{"compound": "Ni6BiSb", "space_group": "Cmmm", "method": "PBEsol+DMFT", "coefficient of the T-linear term in the electronic heat capacity [mJ/(mol K²)]": 24.232}